Calculated properties

GdZnTl [P63/mmc] by r²SCAN => states at Fermi level with spin-orbit coupling 0.40 per eV per atom
Ni3Ga2Sb4 [P21/c] by r2SCAN+rVV10 => volume 18.5 Å³ per atom